Computed values

## KIr2Sb2 in I4/mmm, #139, spin polarization neglected
DFT (r2SCAN) results
density: 8.74 g/cm3
crystal binding energy relative to isolated atoms: 4.40 eV per atom
D(E_F): 0.32 per eV per atom

## WOs3 in P6_3/mmc, #194
DFT (r2SCAN) results
density: 21.68 g/cm3
decomposition energy ΔE_d (compound minus competing phases): -48 meV per atom
crystal binding energy relative to isolated atoms: 8.13 eV per atom
D(E_F): 0.79 per eV per atom

## La2NiAu in Amm2, #38
DFT (r2SCAN) results
density: 8.67 g/cm3
decomposition energy ΔE_d (compound minus competing phases): 40 meV per atom
crystal binding energy relative to isolated atoms: 4.53 eV per atom
D(E_F): 0.96 per eV per atom

## KW2O6 in P4/mmm, #123
DFT (r2SCAN) results
density: 7.26 g/cm3
crystal binding energy relative to isolated atoms: 6.10 eV per atom
D(E_F): 0.16 per eV per atom

## CsAl(CN2)2 in I-42d, #122
r2SCAN+rVV10 results
density: 2.44 g/cm3
decomposition energy ΔE_d (compound minus competing phases): 1 meV per atom
crystal binding energy relative to isolated atoms: 5.51 eV per atom

## Pt2ZrAl in P63/mmc
DFT (r2SCAN) results
density: 12.30 g/cm3
crystal binding energy relative to isolated atoms: 6.40 eV per atom
D(E_F): 0.57 per eV per atom

## TiRu3 in I4/mmm, #139
DFT (PBEsol) results
density: 10.55 g/cm3
average nearest-neighbour interatomic distance: 2.675 Å
length of lattice vector a: 3.782 Å
c-axis length: 7.726 Å
average nearest-neighbor distance at the 12-coordinate Ru site: 2.694 Å

## NaPb2PdF11 in Cm, #8
DFT (r2SCAN) results
density: 5.37 g/cm3
decomposition energy ΔE_d (compound minus competing phases): 46 meV per atom
crystal binding energy relative to isolated atoms: 3.46 eV per atom

## CsLaRu2O7 in P4/mmm, #123
DFT (r2SCAN) results
density: 6.00 g/cm3
decomposition energy ΔE_d (compound minus competing phases): 21 meV per atom
crystal binding energy relative to isolated atoms: 5.23 eV per atom

## dihydrogen monoxide in P4_2nm, #102
r2SCAN+rVV10 results
density: 1.64 g/cm3
crystal binding energy relative to isolated atoms: 3.57 eV per atom
experiment: H2O (ice, P63/mmc): density = 921 kg/m³ (273 K), cohesive energy = 977.22 kJ/mol (270 K, enthalpy of atomisation from thermochemical data)

## Gd2Pb in P63/mmc
DFT (PBE) results
density: 9.74 g/cm3
decomposition energy ΔE_d (compound minus competing phases): 27 meV per atom
crystal binding energy relative to isolated atoms: 3.90 eV per atom
D(E_F): 1.00 per eV per atom

## NaRaF3 in Pm-3m, #221
r2SCAN+rVV10 results
density: 6.67 g/cm3
decomposition energy ΔE_d (compound minus competing phases): 31 meV per atom
crystal binding energy relative to isolated atoms: 4.72 eV per atom